Calculated properties

| Formula | Symmetry | Theory | Electronic mean free path at room temperature [nm] |
|---|---|---|---|
| MgScAu2 | Fm-3m | r²SCAN | 7.490 |